Calculated properties

| Compound | Symmetry | Case | Functional | Result |
|---|---|---|---|---|
| intermetallic YRhGa4Al | P4/mmm | - | r²SCAN | electronic density of states at the Fermi level N(EF) 0.26 per eV per atom |
| Cu2Ga2TeSe3 | C2 | - | r²SCAN | electron–LO-phonon coupling constant αe 0.111; polaronic binding energy of a conduction electron 3.2 meV; polaron mass for electrons 0.078 mₑ; hole Fröhlich parameter αh 0.244; binding energy of the hole polaron 7.0 meV; mean LO phonon frequency ωLO 29 meV |
| manganese niobium selenide (MnNb2Se4) | C2/m | - | r²SCAN | heat of formation -1.00 eV per atom |
| Zn24S23 | Pm | - | LDA | computed VBM–CBM gap 2.05 eV |
| SrSbSe2F | P4/nmm | (1 1 1) surface plane, top layer half a plane of F, then SbSe | r2SCAN+rVV10 | vertical relaxation of surface fluorine (negative towards the centre of the slab) -0.21 Å |
| intermetallic Mn2Ru | Fd-3m | - | r²SCAN | per-atom electron population of the occupied Mn(3d) states 5.7; centre of gravity of the occupied Mn 3d states with respect to the Fermi energy -3.23 eV; per-atom electron population of the occupied Ru(4d) states 7.4; centre of gravity of the occupied Ru 4d states with respect to the Fermi energy -2.44 eV |
| Cd2SnGeP4 | I-4 | Al replacing Sn | r2SCAN with HSE06 band edges | E(0/-1) - E_VBM 0.03 eV; E_CBM - E(0/-1) 1.37 eV |
| lithium orthogermanate (Li4GeO4) | Cmcm | H at an interstitial site, growth conditions giving the lowest defect formation energy | r2SCAN with HSE06 band edges | defect formation energy at mid-gap 1.33 eV |